Computed values

Crystal & Symmetry & Functional & Remark & Result \\
\hline
MgSn2O5 & Cmcm, no. 63 & rigid-ion Morse (force field) & - & volume of the unit cell (Z = 4) 415.6 Å³; volume per atom 12.99 Å³ \\
KCr2F6 & P-1, no. 2 & r2SCAN+U & - & volume of the unit cell 268.2 Å³; number of atoms in the cell 18 \\
Fe2VCSn & P4/mmm & DFT-PBEsol & not the ground state & volume of the unit cell 58.97 Å³; number of atoms in the cell 5 \\
6H-perovskite Ba3CoIr2O9 & - & DFT-r2SCAN & - & volume of the unit cell (30 atoms) 404.7 Å³ \\
YPtGe & P63mc, no. 186 & DFT (LDA) & - & volume of the unit cell (Z = 2) 112.6 Å³ \\
InAl2P3 & Pmm2, no. 25 & DFT-PBE & - & volume of the unit cell (Z = 2) 270.3 Å³ \\
zircon-type lutetium orthoarsenate & - & DFT-HSE06 & - & volume of the unit cell 304.1 Å³; number of atoms in the cell 24 \\
MnZrO3 & R3c, no. 161 & rigid-ion Morse (force field) & - & volume of the unit cell (hexagonal axes) 370.7 Å³; number of atoms in the cell 30 \\
Sc2Ga2Al & Fdd2, no. 43 & DFT-r2SCAN & - & volume of the unit cell (40 atoms) 743.2 Å³ \\
AlIrO3 & P21/c, no. 14 & DFT-r2SCAN & - & volume of the unit cell (80 atoms) 787.2 Å³; volume per atom 9.840 Å³ \\
Mn3Ni3SbP2 & P-6, no. 174 & DFT-PBE & - & volume of the unit cell 114.7 Å³; number of formula units Z 1 \\
Ti3MoGa2C2 & P3m1, no. 156 & DFT-r2SCAN & - & volume of the unit cell 107.3 Å³; number of formula units Z 1 \\
H2FeO2 & P-3m1 & rev-vdW-DF2 & - & volume of the unit cell (Z = 1) 40.16 Å³; volume per atom 8.032 Å³ \\
Ba2SrZn2Ge2 & R-3m, no. 166 & r2SCAN+rVV10 & - & volume of the unit cell (hexagonal axes, 21 atoms) 663.0 Å³ \\
LuGaO3 & P63/mmc, no. 194 & SevenNet-l3i5 (machine-learned potential) & - & volume of the unit cell (Z = 2) 121.3 Å³ \\
Cs3RbHg2Cl8 & P-3m1, no. 164 & r2SCAN+rVV10 & - & volume of the unit cell 506.1 Å³; number of formula units Z 1 \\